Computed values

LiNiNpS3 (P21/m) was studied in r²SCAN, where its volume of the unit cell (Z = 2) equals 257.5 Å³. Ta4VMn5 (P4/mmm) was studied in GGA-PBEsol, where its volume of the conventional unit cell (10 atoms) equals 133.9 Å³ and its volume per atom equals 13.39 Å³. Ag2BeSiO4 (Pca2_1) was studied in r²SCAN, where its unit cell volume equals 710.4 Å³ and its number of formula units Z equals 8. YAlH6 (R-3m) was studied in r²SCAN+rVV10, where its unit-cell volume (hexagonal axes) equals 200.9 Å³, its number of atoms in the cell equals 24 and its volume per atom equals 8.370 Å³.